Simulation summary

formula & symmetry & method & result \\
\hline
orthorhombic Sc₃RhZn₂ & Cmmm & DFT-r2SCAN & mean Bader atomic volume of scandium 11.5 Å3; mean Bader atomic volume of rhodium 26.7 Å3; mean Bader atomic volume of zinc 22.8 Å3 \\
monoclinic Sc₂V₄Ge₃C₃ & C2/c & DFT-r2SCAN & mean Bader atomic volume of scandium 10.0 Å3; mean Bader atomic volume of vanadium 9.4 Å3; mean Bader atomic volume of germanium 20.5 Å3; mean Bader atomic volume of carbon 12.3 Å3 \\